Simulation summary

Crystal & Symmetry & Functional & Result \\
\hline
Ga4TeSSe2 & P3m1 & PBEsol+D3 & unit cell volume 196.3 Å³; number of formula units Z 1 \\
Zr2WSe7 & C2 & r2SCAN+rVV10 & unit cell volume 2038 Å³; number of formula units Z 8; volume per atom 25.47 Å³ \\
Th2Co2Bi & Pmmn & r2SCAN+rVV10 & unit cell volume (10 atoms) 229.5 Å³ \\
CdInPSe & R3m & r2SCAN+rVV10 & unit cell volume (hexagonal axes) 321.8 Å³; number of formula units Z 3 \\
Nb₂CuRh & C2/m & vdW-DF3-opt2 & unit cell volume 362.4 Å³; number of formula units Z 6 \\
orthorhombic Ruddlesden–Popper La₄Ni₃O₁₀ & Cmce & DFT-PBEsol & unit cell volume 796.3 Å³; number of formula units Z 4; volume per atom 11.71 Å³ \\
Al₂AsSb & R3m & PET-MAD-S 1.6 (machine-learned potential) & unit cell volume (hexagonal axes) 314.0 Å³; number of formula units Z 3 \\
Ag5GaAs & P4/mmm & DFT-r2SCAN & unit cell volume (Z = 1) 129.1 Å³; volume per atom 18.44 Å³ \\
AgCuCoSn & F-43m & DFT-PBEsol & unit cell volume (16 atoms) 234.9 Å³ \\
Ba2ZrPbO6 & C2/m & DFT-r2SCAN & unit cell volume 305.2 Å³; number of atoms in the cell 20 \\
YMgNi₄Sn₂ & R-3m & DFT-r2SCAN & unit cell volume (hexagonal axes) 384.2 Å³; number of formula units Z 3; volume per atom 16.01 Å³ \\
PbSiGe2 & P-4m2 & DFT-PBEsol & unit cell volume (16 atoms) 413.7 Å³ \\
LiPt4Au2Cd & Pmmm & PET-MAD-S 1.6 (machine-learned potential) & unit cell volume (8 atoms) 128.2 Å³ \\
rock-salt LiH & - & DFT-PBE & unit cell volume 64.46 Å³; number of formula units Z 4; volume per atom 8.058 Å³ \\
Li₆S₂Se & I4/mmm & PET-OMat-S (machine-learned potential) & unit cell volume 292.7 Å³; number of formula units Z 2 \\
LuTaO4 & P21 & DFT-PBE & unit cell volume 143.3 Å³; number of formula units Z 2 \\
CoNi₅Al₉ & R3 & DFT-PBEsol & unit cell volume (hexagonal axes) 605.8 Å³; number of atoms in the cell 45 \\
SrFe(SO4)2 & C2/m & r2SCAN+U & unit cell volume 320.6 Å³; number of atoms in the cell 24 \\
Pt₂AuIn & I4/mmm & DFT-r2SCAN & unit cell volume (8 atoms) 134.6 Å³ \\
Rh₂NiZn₃ & P-3m1 & MACE-MPA-0 (machine-learned potential) & unit cell volume 160.0 Å³; number of formula units Z 2 \\
Rb₃PaGe₂Se₆ & C2/m & r2SCAN+rVV10 & unit cell volume 707.0 Å³; number of formula units Z 2 \\
Mg4MnTe5 & I-4 & r2SCAN+rVV10 & unit cell volume (20 atoms) 659.2 Å³ \\
Sr₃Fe₂RhO₉ & P4/mmm & r2SCAN+U & unit cell volume 176.2 Å³; number of formula units Z 1 \\
SrCaMg₄Sb₄ & C2/m & AM05 & unit cell volume 584.6 Å³; number of formula units Z 2 \\